HSE06 hybrid DFT predicts that K2LaBiSe4 (space group P2/m) has a theoretical VBM–CBM gap of 2.43 eV.
r²SCAN+rVV10 gives rubidium triiodide (space group Pnma, No. 62) a theoretical VBM–CBM gap of 1.97 eV.